Calculated properties

1. cubic W3Ru (#221): revPBE theoretical band gap 0.0 eV
2. orthorhombic GeSiAsH (#62): HSE06 theoretical band gap 1.8 eV
3. cubic LiPtGa2 (#225): LDA theoretical band gap 0.0 eV
4. wurtzite CdSe: HSE06@PBE theoretical band gap 1.5 eV [experimental value: band gap = 1.7 eV (hexagonal)]
5. rhombohedral AgCN (#160): r2SCAN+D4 theoretical band gap 3.2 eV
6. Co4C2AsCl (P-6m2): LAK theoretical band gap 0.0 eV
7. hexagonal La2PdAs2 (#194): r2SCAN+rVV10 theoretical band gap 0.0 eV
8. CsRu2P2 (I4/mmm): PBE theoretical band gap 0.0 eV
9. trigonal ordered GaSe0.625S0.375 (#156), under biaxial strain of -0.5% in the (0001) plane: r2SCAN+D3(BJ)-ATM theoretical band gap 1.7 eV
10. rock-salt RbCl (Fm-3m): PBEsol theoretical band gap 4.9 eV [experimental value: band gap = 8.29 eV]
11. cubic K4BrF3 (#221): r2SCAN+D3(BJ) theoretical band gap 5.8 eV
12. NaInO2 (R-3m): GLLB-SC theoretical band gap 4.5 eV [experimental value: band gap = 3.9 eV (powder)]